DFT results

| compound | space group | theory | result |
|---|---|---|---|
| BeIBr | Ima2 | PBE+D3(BJ) | cell volume V (12 atoms) 364.3 Å³; volume per atom 30.36 Å³ |
| CoAl₂Si | P6₃/mmc, No. 194 | hybrid DFT (HSE06) | unit cell volume (8 atoms) 103.9 Å³ |